At the PBEsol level, BaCuSn [C2/m] shows a unit cell volume (12 atoms) of 340.1 Å³ and a volume per atom of 28.34 Å³.
At the r2SCAN+SOC level, tetragonal AgLaSb2 [P4/nmm] shows a volume of the conventional unit cell (Z = 2) of 215.0 Å³.
At the PBEsol level, orthorhombic TaLiO3 [Cmcm] shows a cell volume V (20 atoms) of 278.6 Å³.
According to PBE, Al4As3Sb [Cm] has a unit-cell volume of 401.8 Å³, a number of formula units Z of 2 and a volume per atom of 25.12 Å³.
At the PBEsol level, rhombohedral GaBiCl6 [R-3] shows a unit cell volume (hexagonal axes) of 588.4 Å³ and a number of formula units Z of 3.
According to r²SCAN, TiNbPt8 [P-3m1] has a volume of the conventional unit cell of 614.4 Å³ and a number of formula units Z of 4.
At the r²SCAN level, monoclinic Zr3BN5 [P2/m] shows a unit-cell volume of 213.5 Å³, a number of atoms in the cell of 18 and a volume per atom of 11.86 Å³.
According to PBE, orthorhombic VTiP [Pnma] has a unit-cell volume (Z = 4) of 163.2 Å³.